## Au$_{2}$Ag$_{3}$ [C2/m]
DFT-PBEsol results
formation enthalpy: -0.1 eV/atom

## KLaO$_{2}$ [R$\bar{3}$m]
DFT-HSE06 results
formation enthalpy: -2.7 eV/atom

## InAl$_{3}$NAs$_{3}$ [Pmm2]
DFT-HSE06 results
formation enthalpy: -0.5 eV/atom

## PdAu$_{2}$Be$_{3}$ [P$\bar{3}$m1]
DFT-r2SCAN results
formation enthalpy: -0.3 eV/atom